Simulation summary

We ran GGA-PBEsol on LiAgGa2Te4 in I-4 (+2.4% [110] uniaxial strain) and found that its lowest ω_opt(Γ) (< 0 if imaginary) is 35.38 1/cm.